First-principles data

GLLB-SC run on MgCd2ZnTe4 in Pmm2 finished: computed bandgap energy = 2.0 eV
r²SCAN run on GaAl3P2Bi2 in R3m, +1.5% biaxial strain in the (0001) plane (remark: without LO-TO splitting) finished: maximum zone-center phonon frequency (no LO-TO splitting) = 425 cm-1
r2SCAN+rVV10 shifted to the HSE06 gap run on C8H8BrN3O2S in #2 finished: long-wavelength refractive index = 1.83, ion-clamped dielectric constant = 3.33, optical constant n at 589 nm = 1.88, birefringence Δn at long wavelengths = 0.322, optical anisotropy Δn (589 nm) = 0.363, V_d = 20
r2SCAN+U run on Ca2GaMnO5 in #46 finished: average Ca Bader charge = 1.60 e, average Mn Bader charge = 1.80 e, average Ga Bader charge = 1.87 e, average O Bader charge = -1.37 e
the Bethe-Salpeter equation (on r2SCAN's bands) run on TiGeO4 in P21212 finished: BSE binding energy of the lowest singlet exciton = 0.476 eV, first bright exciton energy above S_1 = 53 meV, E(first non-dark singlet) − E(S_1) = 8 meV, first bright exciton's total oscillator strength = 0.17 per nm³, oscillator strength f of the lowest-energy bright exciton, maximized over light polarization = 0.5 per nm³, E(S_1) − E(T_1) = 44.8 meV
HSE run on F3HgTl in #221 finished: strong-absorption edge at α = 10 × 10⁴ cm⁻¹ = 5.218 eV, reflectance (589 nm) = 7.258 %, optical constant n at 589 nm = 1.738, extinction coefficient at 589 nm = 0.000, optical constant n at 193 nm = 1.714, extinction coefficient at 193 nm = 0.612
r2SCAN+rVV10 run on melt-quenched amorphous SiC:H (13 at.% Si, 65 at.% C and 22 at.% H, 2.106 g/cm3) (remark: a learned potential made the glass) finished: Young's modulus of elasticity = 161.765 GPa, average coordination number = 3.348, mean bond length = 1.623 Å, energy of formation = 0.317 eV/atom, pressure P = 1.097 GPa
r²SCAN run on Zn(OH)2 in P212121 finished: ion-clamped dielectric constant = 2.59, ε_ion = 2.56, RI = 1.61, birefringence = 0.002, sub-bandgap reflectance = 0.055, high-frequency polarizability α_∞ = 4.30 Å³ per formula unit [experiment: refractive index = 1.5777 (at 589 nm, middle principal value)]
r²SCAN run on AuLaSi in #71 finished: avg. Im ε_inter for λ from 800 to 2500 nm = 29
r2SCAN+D3(BJ)-ATM run on O6SbScZn2 in #146, uniaxial strain ε = +3.6% along [0001] finished: frequency of the lowest Γ-point optical mode (negative values denote imaginary frequencies) = 93.47 cm-1, one-third of the trace of the high-frequency dielectric tensor = 4.232, direction-averaged n(0) = 2.057, signed birefringence (n_ε − n_ω) = 0.003
r²SCAN run on Hf2N3Sr in #12 finished: a-axis length = 5.681 Å, cell length b = 11.12 Å, cell parameter along the c axis = 3.566 Å
r²SCAN run on Ge3Ir4La2Zr in #115 finished: λ_dip (reflectance) = 660 nm, reflectivity at the dip wavelength = 41 %
r2SCAN+rVV10 run on GdRb2S4Y in #164 finished: main component V_zz of the EFG tensor at Rb = -7.14 ×10²¹ V/m², EFG asymmetry (Rb) = 0.00, modulus of the rubidium nuclear quadrupole coupling e²Qq/h = 23.0 MHz, highest zero-field quadrupole resonance frequency of the Rb nuclei = 11.5 MHz, main component V_zz of the EFG tensor at Gd = 4.39 ×10²¹ V/m², EFG asymmetry (Gd) = 0.01
r²SCAN run on LiCuP2O6 in C2/c finished: nearest-neighbour bond length d(P–O) = 1.47 Å, nearest-neighbour bond length d(Li–O) = 1.86 Å, nearest-neighbour bond length d(Cu–O) = 1.88 Å
r²SCAN run on La2Pd12Si7 in P-3 finished: imaginary part of the dielectric constant due to interband transitions at 0.5 eV = 80, imaginary part of the dielectric constant due to interband transitions at 0.75 eV = 56, imaginary part of the dielectric constant due to interband transitions at 1 eV = 47, imaginary part of the dielectric constant due to interband transitions at 1.25 eV = 31, imaginary part of the dielectric constant due to interband transitions at 1.5 eV = 22, imaginary part of the dielectric constant due to interband transitions at 2 eV = 15
r²SCAN run on AcHO5Pu in #15 finished: m_e*[001] = 2.6 m_e
vdW-DF3-opt1 run on ClFH8N2 in #216 finished: E_f = -0.8 eV/atom
r²SCAN run on P6Pu5U in #12 finished: magnitude of the U spin magnetic moment with spin-orbit coupling = 1.92 μ_B, magnitude of the Pu spin magnetic moment with spin-orbit coupling = 4.47 μ_B, net spin magnetic moment including spin–orbit interaction = 26.38 μB per formula unit
rVV10+SOC run on C5Si3Zr2 in #44 finished: density of states within about 0.2 eV of the Fermi energy = 0.111 states/eV per atom
r2SCAN+rVV10 run on IrLaSb2 in #65 finished: imaginary part of the dielectric constant due to interband transitions at 3 eV = 16, imaginary part of the dielectric constant due to interband transitions at 5 eV = 11
r2SCAN+rVV10 shifted to the HSE06 gap run on BiK2PuSe4 in #10 finished: long-wavelength refractive index = 2.49, ion-clamped dielectric constant = 6.20, optical constant n at 589 nm = 2.71, birefringence Δn at long wavelengths = 0.251, optical anisotropy Δn (589 nm) = 0.438, direct absorption onset at α = 1 μm⁻¹ = 2.29 eV
r²SCAN run on lithium superoxide (LiO2) in #61 finished: band gap pressure coefficient = -17.4 meV/GPa, computed bandgap volume deformation potential α_V = 0.70 eV, computed slope of the minimum direct gap vs. ln(V/V_0) = 0.77 eV, volume dependence of the magnetic moment, ∂ln m/∂ln V = 0.23, modulus of hydrostatic compression = 40.4 GPa
r²SCAN run on Ni3Si2 in #43 finished: CIE 1976 lightness = 77, redness (a*) = 2, CIE 1976 b* coordinate = 2, chroma (C*_ab) = 3
r²SCAN run on Ir2SnU2(201) slab in #127, Ir-terminated, with U beneath finished: mean in-plane tensile surface stress = 1.3 N/m